[r2SCAN + SOC] IrSbP (No. 14) (remark: The undoped crystal's own electrons and holes change the coefficient by 10 μV/K or more up to 10¹⁸ per cm³ at 900 K, and the second set's often at heavier doping and lower temperature too. Those values hang on the gap, and on giving electrons and holes the same relaxation time. r2SCAN usually makes a gap too narrow. HSE06 gives these bands a gap of 1.39 eV): intrinsic Seebeck coefficient at 600 K = 463 μV K⁻¹, intrinsic Seebeck coefficient at 900 K = 291 μV K⁻¹
[r2SCAN] BaPtIn6 (No. 123): plasma frequency ω_p = 4.75 eV, root-mean-square Fermi velocity = 8.88 ×10⁵ m/s, ρ·λ = 19.9 ×10⁻¹⁶ Ω m², smallest principal plasma frequency = 3.32 eV, highest plasma frequency ω_p in any direction = 5.33 eV, figure of merit ρλ along the optimal transport axis = 15.9 ×10⁻¹⁶ Ω m²